Simulation summary

Formula, Symmetry, System, Functional, Acceptor charge transition level (CTL) of the defect above EV in DD-RSH-CAM [eV], "min(ET − EV, EC − ET) for the deepest defect level in DD-RSH-CAM [eV]"
SnTa2O6, C2/c, Zr on Ta's site, the study of a defect in DD-RSH-CAM (with r2SCAN's lattice and size correction), 0.65, 0.65
monoclinic SnCdAg2Te3S, No. 8, missing Ag atom, the study of a defect in DD-RSH-CAM (with r2SCAN+rVV10's lattice and size correction), 0.08, 0.08